Calculations on BaCdO2 (Pnma) with r2SCAN yield a K0 of 93 GPa.
Calculations on SrLu2H4O2 (I4/mmm) with r2SCAN yield a K0 of 80 GPa.
With r2SCAN+U, we obtain for ScU3O10 (P-1) a K0 of 128 GPa.
Calculations on Cu2Zr7O16 (Fddd) with r2SCAN yield a K0 of 175 GPa.